- Zr3O in #167: DFT (r2SCAN) highest phonon energy 54 meV
- ScZr3O in #221: DFT (r2SCAN) highest phonon energy 55 meV
- Y3Ag2Al7 in #166: DFT (r2SCAN) highest phonon energy 50 meV
- Pr2MoC2 in #136: DFT (r2SCAN) highest phonon energy 76 meV
- LaRhIr in #74: DFT (r2SCAN) highest phonon energy 27 meV
- BaIrCuAl5 in Imm2: PBEsol+SOC highest phonon energy 54 meV